We ran DFT (r2SCAN) on CsRb3S2 in P-4m2 and found that its volume of the conventional unit cell is 244.3 Å³, its number of formula units Z is 1 and its volume per atom is 40.72 Å³.
When LiNi3O6 in R3 is calculated with r2SCAN+U, the volume of the conventional unit cell (hexagonal axes) is 261.0 Å³ and the number of formula units Z is 3.
When RbMnCrSe2 in P3m1 is calculated with DFT (r2SCAN), the volume of the conventional unit cell (Z = 1) is 129.3 Å³.
When V<sub>2</sub>RuN in P6<sub>3</sub>/mmc, hexagonal is calculated with DFT (r2SCAN), the volume of the conventional unit cell (Z = 2) is 88.88 Å³.
When NiCu2 in Cmcm is calculated with r2SCAN+rVV10, the volume of the conventional unit cell is 131.1 Å³ and the number of atoms in the cell is 12.
When diaspore (HAlO2) in Pnma is calculated with MACE-MPA-0 (machine-learned potential), the volume of the conventional unit cell (16 atoms) is 121.8 Å³ and the volume per atom is 7.613 Å³.
When LaVAl<sub>2</sub> in Cmcm, orthorhombic is calculated with DFT (r2SCAN), the volume of the conventional unit cell (Z = 4) is 352.6 Å³.
When HfVCSi in P4/mmm, tetragonal is calculated with DFT (PBE), the volume of the conventional unit cell (Z = 1) is 57.75 Å³.
When lanthanum antimonide in P4/mmm, tetragonal is calculated with hybrid DFT (HSE06) (remark: doubtful: it relaxed to a cell whose proportions differ from the given one's by over 8%), the volume of the conventional unit cell is 60.22 Å³ and the number of atoms in the cell is 2.
When CuHfP2 in P4/nmm is calculated with MS-B86bl, the volume of the conventional unit cell (Z = 2) is 117.2 Å³.
We ran r2SCAN+D3(BJ)-ATM on Mg4BrClI6 in Cm and found that its volume of the conventional unit cell is 782.6 Å³ and its number of formula units Z is 2.
We ran DFT (r2SCAN) on CaAl<sub>2</sub>ThO<sub>6</sub> in Pmn2<sub>1</sub>, orthorhombic and found that its volume of the conventional unit cell is 209.8 Å³ and its number of formula units Z is 2.
When tin in P6<sub>3</sub>/mmc, hexagonal is calculated with DFT (PBEsol), the volume of the conventional unit cell is 277.0 Å³ and the number of atoms in the cell is 8.
When orthorhombic bismuth selenide in Pnma, orthorhombic is calculated with DFT (PBEsol), the volume of the conventional unit cell (Z = 4) is 548.5 Å³ and the volume per atom is 27.43 Å³.
We ran DFT (r2SCAN) on MgBeO<sub>2</sub> in P3<sub>1</sub>21, trigonal and found that its volume of the conventional unit cell is 104.0 Å³, its number of formula units Z is 3 and its volume per atom is 8.670 Å³.
When CsAuH<sub>3</sub> in I4/mmm, tetragonal is calculated with DFT (PBEsol), the volume of the conventional unit cell (Z = 4) is 347.3 Å³ and the volume per atom is 17.36 Å³.
When Cu<sub>6</sub>TeSe<sub>6</sub> in R-3m, rhombohedral is calculated with DFT (r2SCAN), the volume of the conventional unit cell (hexagonal axes) is 820.3 Å³ and the number of formula units Z is 3.
When WRu<sub>6</sub>Al<sub>5</sub> in Cmmm, orthorhombic is calculated with DFT (r2SCAN), the volume of the conventional unit cell is 324.9 Å³ and the number of atoms in the cell is 24.
When Cs<sub>5</sub>RbCl<sub>6</sub> in P-3m1, trigonal is calculated with SevenNet-0 (machine-learned potential), the volume of the conventional unit cell (Z = 1) is 508.6 Å³.
When Y2AlInN4 in Cm is calculated with DFT-LDA, the volume of the conventional unit cell is 198.0 Å³ and the number of atoms in the cell is 16.
We ran DFT (PBEsol) on KAs<sub>4</sub>O<sub>6</sub>Br in P6/mmm, hexagonal and found that its volume of the conventional unit cell (Z = 1) is 216.2 Å³.
We ran DFT (r2SCAN) on SrPd4In2Ga in R-3m and found that its volume of the conventional unit cell (hexagonal axes, 24 atoms) is 479.5 Å³ and its volume per atom is 19.98 Å³.
When BaSrSi4 in P6/mmm is calculated with PET-OMat-S (machine-learned potential), the volume of the conventional unit cell (12 atoms) is 290.7 Å³.
When In8P7As in R3 is calculated with MACE-MPA-0 (machine-learned potential), the volume of the conventional unit cell (hexagonal axes) is 1191 Å³ and the number of formula units Z is 3.